Simulation summary

VO$_2$ (space group C2/m) was studied in MACE-MPA-0 (machine-learned potential), where its unit cell volume (18 atoms) equals 197.6 Å³.

Within SevenNet-0 (machine-learned potential), Ru2CoCuAl2 (space group P4/mmm) is found to have a unit cell volume (Z = 1) of 77.98 Å³.

TiMoRe$_2$ (space group Fm$\bar{3}$m) was studied in PET-OMat-S (machine-learned potential), where its unit cell volume (16 atoms) equals 244.3 Å³.

Within PET-MAD-S 1.6 (machine-learned potential), TiTaMnNi (space group F$\bar{4}$3m) is found to have a unit cell volume (16 atoms) of 218.9 Å³ and a volume per atom of 13.68 Å³.

Within RPBE, BaAl$_4$ (space group I4/mmm) is found to have a unit cell volume (Z = 2) of 240.0 Å³ and a volume per atom of 24.00 Å³.

PrMg$_3$Ni (space group Cmmm) was studied in r2SCAN, where its unit cell volume equals 447.6 Å³, its number of atoms in the cell equals 20 and its volume per atom equals 22.38 Å³.

Dy2O2(SO4) (space group C2/c) was studied in r2SCAN, where its unit cell volume (36 atoms) equals 420.5 Å³ and its volume per atom equals 11.68 Å³.

Within r2SCAN, Cs4SnGe8 (space group P1) is found to have a unit cell volume (Z = 1) of 506.1 Å³ and a volume per atom of 38.93 Å³.

Within r2SCAN+rVV10, MgCuSn3P5 (space group C2) is found to have a unit cell volume of 932.4 Å³, a number of formula units Z of 4 and a volume per atom of 23.31 Å³.

orthorhombic BaCu$_2$Se$_2$ was studied in r2SCAN, where its unit cell volume (20 atoms) equals 434.0 Å³.

Within PBE, Mn$_2$GeO$_4$ (space group Fd$\bar{3}$m) is found to have a unit cell volume of 637.8 Å³, a number of formula units Z of 8 and a volume per atom of 11.39 Å³.

CaCrMoO6 (space group Cm) was studied in PBEsol, where its unit cell volume equals 266.8 Å³ and its number of formula units Z equals 2.

ScB$_2$AlN$_4$ (space group P3m1) was studied in MACE-MPA-0 (machine-learned potential), where its unit cell volume equals 72.45 Å³ and its number of formula units Z equals 1.

CSi$_7$ (space group Amm2) was studied in r2SCAN, where its unit cell volume equals 278.7 Å³, its number of atoms in the cell equals 16 and its volume per atom equals 17.42 Å³.

Ca$_4$Ta$_2$O$_9$ (space group P2$_1$/c) was studied in HSE06, where its unit cell volume (Z = 4) equals 766.2 Å³.

Within r2SCAN, Mg$_2$CdHgZn$_2$Te$_6$ (space group C2) is found to have a unit cell volume (24 atoms) of 779.2 Å³.

AgGaTe$_2$ (space group I$\bar{4}$2d) was studied in PBEsol, where its unit cell volume equals 480.2 Å³, its number of atoms in the cell equals 16 and its volume per atom equals 30.01 Å³.

Within r2SCAN, BaPtCdGa$_2$ (space group I$\bar{4}$m2) is found to have a unit cell volume (Z = 2) of 230.8 Å³.

CuZn$_2$AlS$_4$ (space group I$\bar{4}$) was studied in r2SCAN, where its unit cell volume equals 303.2 Å³, its number of atoms in the cell equals 16 and its volume per atom equals 18.95 Å³.

Within PBEsol, VAl2Ge (space group P4/mmm) is found to have a unit cell volume (Z = 1) of 58.87 Å³.

Within vdW-DF3-opt1, GaSCl (space group R3m) is found to have a unit cell volume (hexagonal axes, 9 atoms) of 205.9 Å³.

ordered HgS$_{0.5}$Se$_{0.5}$ (space group Cm) was studied in Stillinger-Weber (force field), where its unit cell volume (16 atoms) equals 425.2 Å³.

Within HSE06, Ta2Mn3Au (space group P63/mmc) is found to have a unit cell volume of 167.5 Å³ and a number of atoms in the cell of 12.

Co2SiGe3 (space group Pn-3m) was studied in r2SCAN, where its unit cell volume equals 168.5 Å³, its number of formula units Z equals 2 and its volume per atom equals 14.04 Å³.

MnAg$_3$S$_4$ (space group I$\bar{4}$2m) was studied in TM, where its unit cell volume (16 atoms) equals 338.2 Å³.

Within PBE+D3(BJ), InSb$_3$Se$_3$Te$_3$ (space group R3m) is found to have a unit cell volume (hexagonal axes, Z = 3) of 852.4 Å³.

Zn$_4$CdS$_4$Se (space group I$\bar{4}$) was studied in SevenNet-0+D3(BJ) (machine-learned potential), where its unit cell volume equals 422.8 Å³ and its number of formula units Z equals 2.

Within HSE06, Ag2Zn (space group Fmmm) is found to have a unit cell volume (12 atoms) of 199.4 Å³.

Within PBEsol, Ti6Ga2As (space group P-62m) is found to have a unit cell volume of 143.5 Å³, a number of atoms in the cell of 9 and a volume per atom of 15.94 Å³.

SnSi3 (space group P3m1) was studied in PET-MAD-S 1.6 (machine-learned potential), where its unit cell volume equals 94.24 Å³, its number of atoms in the cell equals 4 and its volume per atom equals 23.56 Å³.

Within r2SCAN, YFe$_2$Ge$_2$ (space group I4/mmm) is found to have a unit cell volume of 167.1 Å³ and a number of formula units Z of 2.

Cr$_3$Ga (space group Pm$\bar{3}$n) was studied in PET-OMat-S (machine-learned potential), where its unit cell volume (8 atoms) equals 96.68 Å³ and its volume per atom equals 12.08 Å³.